First-principles data

[r2SCAN meta-GGA] Ba(OH)F (space group Pmn2_1): electron mass (along c) = 0.48 m_e, electron mass (along a) = 0.52 m_e, electron mass (along b) = 0.54 m_e
[r2SCAN+U+rVV10] TlCaMnCl6 (space group P-3): electron mass (in the ab plane) = 4.5 m_e, electron mass (along c) = 4.9 m_e